## AgCuAl2Te4 (I-4)
r²SCAN+rVV10 results
thermal expansion at 300 K (a): 10.6 ppm/K
thermal expansion at 300 K (b): 10.6 ppm/K
thermal expansion at 300 K (c): 2.5 ppm/K

## chalcopyrite Ga2SbAs
r²SCAN+rVV10 results
thermal expansion at 300 K (a): 6.1 ppm/K
thermal expansion at 300 K (b): 6.1 ppm/K
thermal expansion at 300 K (c): 6.7 ppm/K

## Ca2YW2O8(AsO4) (I41/a)
r2SCAN results
thermal expansion at 300 K (a): 8.3 ppm/K
thermal expansion at 300 K (b): 8.3 ppm/K
thermal expansion at 300 K (c): 16.4 ppm/K